Calculated properties

Compound & Space group & Functional & Conventional cell volume (hexagonal axes, 48 atoms) [Å³] \\
\hline
Li4CePu3S8 & R-3m & r²SCAN & 1045 \\